Computed values

Fr2PdP in Amm2 | r2SCAN+rVV10 | plasma frequency 1.83 eV | rms Fermi velocity 3.51 ×10⁵ m/s | resistivity times mean free path 55.4 ×10⁻¹⁶ Ω m² | lowest plasma frequency 0.20 eV | highest plasma frequency 3.15 eV | resistivity times mean free path along best axis 18.7 ×10⁻¹⁶ Ω m²
C13H12N4O3S in P21/m | r2SCAN+rVV10 | theoretical least direct gap 1.87 eV
SrZnF4 in Cmc21 | DFT-r2SCAN (remark: signs depend on the cell's orientation) | piezoelectric stress coefficient (e15) 0.08 C/m² | piezoelectric stress coefficient (e24) 0.81 C/m² | piezoelectric stress coefficient (e31) 0.13 C/m² | piezoelectric stress coefficient (e32) -0.02 C/m² | piezoelectric stress coefficient (e33) -0.39 C/m²
Lu2S2Te in Immm | DFT-r2SCAN | lowest optical phonon at the zone centre (negative if imaginary) 40.65 cm⁻¹
RuNb3(PO4)6 in R3 | DFT-r2SCAN | distance to the next valence band of its spin 0.00 eV | distance to the valence top of the other spin 0.40 eV
PdAg in P-6m2 | DFT-r2SCAN | volume 16.0 Å³/atom
Na11La3H8O6 in Cmmm, site: La1 | r2SCAN+U, at the ground state's structure | estimated depth of Ce³⁺'s 5d level below the conduction band 0.46 eV
CaPdZnGa in R3m | DFT-r2SCAN | electrons per atom (filled shells, Pd 4d) 9.5 | band centre from the Fermi level (filled shells, Pd 4d) -3.44 eV | electrons per atom (filled shells, Zn 3d) 10 | band centre from the Fermi level (filled shells, Zn 3d) -7.48 eV | electrons per atom (filled shells, Ga 4s) 1.4 | band centre from the Fermi level (filled shells, Ga 4s) -6.61 eV
Ba3Ag3Au in C2/m | DFT-r2SCAN | resistivity times mean free path along worst axis 35.3 ×10⁻¹⁶ Ω m²
BiF3 in Imm2 | r2SCAN+rVV10 | distance to the next valence band 1.15 eV
Ti6Ni7Zn16 in Fm-3m | DFT-r2SCAN | mean Bader charge (Ti) 1.19 e | mean Bader charge (Ni) -0.63 e | mean Bader charge (Zn) -0.17 e
C7H6Cl2N2S in P-1 | r2SCAN+rVV10 | hole mass (at 13° from [01−1]) 3.0 m_e | hole mass (at 15° from [111]) 5.6 m_e | hole mass (at 29° from [1−10]) 16 m_e
CaMg5Sb4 in P-3m1 | PET-MAD-S 1.6 (machine-learned potential) | elastic constant C44 20.13 GPa | Poisson's ratio (Hill average) 0.289 | longitudinal speed of sound in a polycrystal 4.203 km/s | transverse speed of sound in a polycrystal 2.288 km/s | elastic Debye temperature 252.5 K
Ti2Ta2C3 in C2/m | Eliashberg theory (on r2SCAN's linear response, with PBEsol's spin-orbit correction) | Sommerfeld coefficient γ in r2SCAN, with any correction for spin-orbit coupling 4.45 mJ/(mol K²) | superconducting temperature by anisotropic Eliashberg theory in r2SCAN, with any correction for spin-orbit coupling 0.0 K | electron-phonon coupling λ 0.20 | superconducting temperature by isotropic Eliashberg theory 0.0 K | product of λ and the phonons' mean square energy in r2SCAN, with any correction for spin-orbit coupling 446 meV² | logarithmic mean energy of the phonons that couple in r2SCAN, with any correction for spin-orbit coupling 32.5 meV
GaF3 in Im-3 | DFT-r2SCAN | electrons per atom (filled shells, Ga 4s) 0.4 | band centre from the valence band top (filled shells, Ga 4s) -5.24 eV | electrons per atom (filled shells, Ga 4p) 0.6 | band centre from the valence band top (filled shells, Ga 4p) -2.93 eV | electrons per atom (filled shells, F 2p) 5.6 | band centre from the valence band top (filled shells, F 2p) -1.36 eV
ilmenite NaSbO3 in R-3 | DFT-HSE06 | theoretical band gap 4.76 eV; vs measured: band gap 3.6 eV (ilmenite)
beta-AgIO3 | r2SCAN+rVV10 | nearest neighbours (I–O) 1.82 Å | nearest neighbours (Ag–O) 2.31 Å
Heusler Cu2HfAl | DFT-PBEsol | bulk modulus 149 GPa
BaNiRhSn2 in I-4m2 | DFT-r2SCAN | plasma frequency 4.27 eV | rms Fermi velocity 4.88 ×10⁵ m/s | resistivity times mean free path 14.2 ×10⁻¹⁶ Ω m² | lowest plasma frequency 3.66 eV | highest plasma frequency 4.54 eV | resistivity times mean free path along best axis 11.7 ×10⁻¹⁶ Ω m²
FrAgO in I4/mmm | r2SCAN+rVV10 shifted to the HSE06 gap | refractive index at long wavelengths 2.01 | electronic permittivity 4.03 | refractive index at 589 nm 2.10 | birefringence at long wavelengths 0.133 | birefringence at 589 nm 0.171 | onset of direct absorption at 1 per μm 3.06 eV
Y2Zn2Al in Immm | DFT-r2SCAN | width of hyperbolic range 0.00 eV | mean interband ε2 from 800 to 2500 nm 37
Cu2CdSiTeS3 in Cm | DFT-r2SCAN | highest phonon frequency 505 cm-1 | highest longitudinal phonon frequency at gamma 505 cm-1 | mean phonon frequency 199 cm-1 | Debye temperature of the mean phonon frequency 382 K | widest phonon gap 89 cm-1 | zero point energy 37.0 meV/atom
PbHgPuBr6 in P312 | r2SCAN+rVV10 | sizes of spin moments (with spin-orbit coupling, Hg) 0.31 μB | sizes of spin moments (with spin-orbit coupling, Pu) 4.57 μB
HfSe2 in P-3m1 | HSE06+D3 | volume 23.7 Å³/atom